MgNi3B (111) in Pm-3m, cubic
functional: r²SCAN+rVV10
WF: 4.78 eV

CaCuAuSn2 in P2/c, monoclinic, superlattice with a 2 + 2 repeat
functional: optPBE-vdW
DOS near EF (about ±0.4 eV): 0.393 states/eV per atom